1. monoclinic S1 Se7 Sn3 Ti1 [Cm, monoclinic]: r2SCAN+rVV10 volume of the unit cell 604.5 Å³, number of formula units Z 2
2. hexagonal Al1 Ca1 In1 [P-62m, hexagonal]: DFT (LDA) unit cell volume (9 atoms) 209.7 Å³
3. tetragonal Ga6 Pd1 Y1 [P4/mmm, tetragonal]: SevenNet-l3i5 (machine-learned potential) unit cell volume 152.5 Å³, number of atoms in the cell 8
4. 9R Li [R-3m]: DFT (r2SCAN) conventional cell volume (hexagonal axes) 189.5 Å³, number of atoms in the cell 9